Calculated properties

CsSe$_3$S$_3$ [P-1, No. 2] was studied in r2SCAN+rVV10, where its crystallographic density D$_x$ equals 3.61 g/cc, its decomposition energy (negative if stable) equals 66 meV atom⁻¹ and its cohesive energy per atom equals 2.91 eV atom⁻¹.
amorphous Ge25Se75 was studied in r2SCAN+rVV10 (remark: a learned potential made the glass), where its mass density ρ$_m$ equals 4.18 g/cc.
Within r2SCAN+rVV10, amorphous Si79P21 oxide (remark: a learned potential made the glass) is found to have a mass density ρ$_m$ of 2.37 g/cc.
ilmenite-type VCuO$_3$ [R-3, No. 148] was studied in r²SCAN, where its crystallographic density D$_x$ equals 5.47 g/cc, its decomposition energy (negative if stable) equals -4 meV atom⁻¹ and its cohesive energy per atom equals 5.33 eV atom⁻¹.
LaAmI6 [P-6] (1 + 1 superlattice) was studied in GGA-PBEsol, where its crystallographic density D$_x$ equals 6.405 g/cc, its average nearest-neighbor distance equals 3.231 Å, its lattice parameter along the a axis equals 8.706 Å, its unit-cell parameter c equals 4.516 Å, its Am–neighbour distance averaged over the 9 closest atoms equals 3.292 Å and its La–neighbour distance averaged over the 9 closest atoms equals 3.316 Å.
Within r2SCAN+rVV10, SnBiLaS$_5$ [Pnma, No. 62] is found to have a crystallographic density D$_x$ of 5.10 g/cc, a decomposition energy (negative if stable) of 84 meV atom⁻¹ and a cohesive energy per atom of 4.27 eV atom⁻¹.
amorphous SnO$_2$-Ga$_2$O$_3$-In$_2$O$_3$ (molar ratio 85.7:9.7:4.6) was studied in r2SCAN+rVV10 (remark: a learned potential made the glass), where its dens. equals 6.268 g/cc, its elastic modulus equals 124.503 GPa, its average coordination number of the cations equals 5.659, its bond length (mean) equals 2.053 Å and its formation energy relative to the pure elements equals -1.772 eV atom⁻¹.
Within r²SCAN, ZnPdScF7 [P-1] is found to have a crystallographic density D$_x$ of 4.80 g/cc, a decomposition energy (negative if stable) of 58 meV atom⁻¹ and a cohesive energy per atom of 4.42 eV atom⁻¹.
Ir$_2$MnHf [Fm-3m, No. 225] was studied in r²SCAN, where its crystallographic density D$_x$ equals 16.2 g/cc.
AlAu$_6$P$_3$ [C2, No. 5] (nonmagnetic calculation) was studied in r2SCAN+rVV10, where its crystallographic density D$_x$ equals 12.44 g/cc, its cohesive energy per atom equals 3.86 eV atom⁻¹ and its total density of states (TDOS) at E$_F$ equals 0.284 per eV per atom.
Ga$_7$MgCa$_2$ [P-4m2, No. 115] was studied in r²SCAN, where its crystallographic density D$_x$ equals 4.874 g/cc, its average nearest-neighbor distance equals 2.682 Å, its lattice parameter along the a axis equals 4.288 Å, its unit-cell parameter c equals 10.98 Å and its Ca–neighbour distance averaged over the 16 closest atoms equals 3.377 Å.
Within r2SCAN+rVV10, amorphous Al$_2$O$_3$–Y$_2$O$_3$–HfO$_2$ (41.1 mol% Al$_2$O$_3$, 20.2 mol% Y$_2$O$_3$, 38.7 mol% HfO$_2$) (remark: a learned potential made the glass) is found to have a dens. of 5.517 g/cc, an elastic modulus of 135.398 GPa, an average coordination number of the cations of 5.524, a bond length (mean) of 2.042 Å and a formation energy relative to the pure elements of -3.524 eV atom⁻¹.
Sn$_7$HgSr$_8$O$_{24}$ [P-1, No. 2] was studied in r2SCANh, where its crystallographic density D$_x$ equals 6.61 g/cc and its decomposition energy (negative if stable) equals 63 meV atom⁻¹.
Within r2SCAN+rVV10, amorphous Si$_{0.67}$La$_{0.19}$Al$_{0.14}$O$_{0.56}$N$_{0.85}$ (remark: a learned potential made the glass) is found to have a mass density ρ$_m$ of 3.82 g/cc.
Within r²SCAN, Co$_{37}$Fe$_{31}$Ta$_{12}$B$_{20}$ glass (at.%) (remark: a learned potential made the glass) is found to have a dens. of 9.626 g/cc, an average CN of 12.1, a bond length (mean) of 2.496 Å and a formation energy relative to the pure elements of -0.0231 eV atom⁻¹.
Within r2SCAN+rVV10, amorphous Ge$_{41}$Sb$_{23}$Se$_{36}$ (at.%) (remark: a learned potential made the glass) is found to have a dens. of 5.235 g/cc, an elastic modulus of 35.878 GPa, an average CN of 3.080, a bond length (mean) of 2.567 Å and a formation energy relative to the pure elements of -0.036 eV atom⁻¹.
Within r2SCAN+rVV10, amorphous Ge$_{15}$Te$_{46}$Se$_{39}$ (at.%) (remark: a learned potential made the glass) is found to have a dens. of 4.973 g/cc, an elastic modulus of 17.120 GPa, an average CN of 2.373, a bond length (mean) of 2.564 Å and a formation energy relative to the pure elements of -0.019 eV atom⁻¹.
Li$_4$O$_3$ [P6$_3$mc, No. 186] was studied in r²SCAN, where its crystallographic density D$_x$ equals 2.16 g/cc, its decomposition energy (negative if stable) equals 66 meV atom⁻¹ and its cohesive energy per atom equals 3.78 eV atom⁻¹.
BiInBa$_2$O$_6$ [P4/mmm, No. 123] (P4/mmm ordering, 33% unlike pairs) was studied in r²SCAN, where its crystallographic density D$_x$ equals 7.500 g/cc and its average nearest-neighbor distance equals 2.255 Å.
Rb13Fe17O32 [P1] was studied in r2SCAN+U, where its crystallographic density D$_x$ equals 4.11 g/cc.
Within r²SCAN, Cu$_2$MnCr$_2$WSr$_3$ [P3m1, No. 156] is found to have a crystallographic density D$_x$ of 5.36 g/cc, a decomposition energy (negative if stable) of 531 meV atom⁻¹, a cohesive energy per atom of 3.00 eV atom⁻¹ and a total density of states (TDOS) at E$_F$ of 0.54 per eV per atom.
Within r²SCAN, TiMn6Al5 [Immm] is found to have a crystallographic density D$_x$ of 4.98 g/cc, a decomposition energy (negative if stable) of 17 meV atom⁻¹, a cohesive energy per atom of 3.81 eV atom⁻¹ and a total density of states (TDOS) at E$_F$ of 0.47 per eV per atom.
Within r²SCAN, Zn$_4$TaTi$_5$ [P4/mmm, No. 123] is found to have a crystallographic density D$_x$ of 7.12 g/cc.
Y3CuSnS7 [P63] was studied in r²SCAN, where its crystallographic density D$_x$ equals 4.36 g/cc, its decomposition energy (negative if stable) equals 17 meV atom⁻¹ and its cohesive energy per atom equals 5.00 eV atom⁻¹. Measurements on it find a density of 4.468 g/cm³ (hexagonal, X-ray density).